First-principles data

compound, space group, functional, result
RbIO2Cl2, Cmcm, r2SCAN+rVV10, "electron DOS mass mde 3.8 m_e; CB effective density of states at 300 K 1.8e+20 cm⁻³; energy distance from the lowest conduction band to the next 0.08 eV; hole effective mass mh* 5.6 m_e; m*_DOS,h 13 m_e; hole effective density of states (Nv) at 300 K 1.2e+21 cm⁻³"
Y2Fe3CoSi4, "P-4m2, #115", r²SCAN, volume scaling exponent of the magnetic moment 4.21; bulk modulus (K) 124 GPa